Calculated properties

compound & symmetry & theory & remark & result \\
\hline
Pb3GeSe4 & R-3m & PET-OMAD-S (machine-learned potential) & - & unit-cell volume (hexagonal axes, 24 atoms) 638.0 Å³ \\
Mn(O₂)F₄ & P1̄ & r²SCAN+rVV10 & - & cell volume V 87.85 Å³; number of atoms in the cell 7 \\
Ti₂MoCo₆Ni₃ & R3m & r2SCAN meta-GGA & - & cell volume V (hexagonal axes, 36 atoms) 410.0 Å³; volume per atom 11.39 Å³ \\
3R graphite (C) & - & vdW-DF2 & - & unit-cell volume (hexagonal axes) 56.09 Å³; number of atoms in the cell 6; volume per atom 9.348 Å³ \\
Rb₂RuClBr₅ & I4mm & vdW-DF2 & - & cell volume V 572.7 Å³; number of atoms in the cell 18; volume per atom 31.82 Å³ \\
TiTaC₂ & I4₁/amd & r2SCAN meta-GGA & - & volume of the unit cell 170.3 Å³; number of formula units Z 4 \\
Au₂CdSnS₄ & I4̄2m & GGA-PBEsol & - & cell volume V (Z = 2) 377.1 Å³ \\
orthorhombic WO₃ & Pbcn & GGA-PBEsol & - & unit cell volume 437.8 Å³; number of formula units Z 8; volume per atom 13.68 Å³ \\
Na₂Li₂Zn₂Se₃S & Cm & GGA-PBEsol & - & unit-cell volume 397.2 Å³; number of formula units Z 2 \\
PbSi₄C₅ & I4̄ & GGA-PBEsol & - & cell volume 230.7 Å³; number of formula units Z 2 \\
PdSi₃P₄ & I4̄2m & r2SCAN meta-GGA & - & volume of the unit cell (Z = 2) 292.2 Å³ \\
MnFeCo₆ & I4/mmm & GGA-PBEsol & doubtful & conventional cell volume (16 atoms) 166.7 Å³; volume per atom 10.42 Å³ \\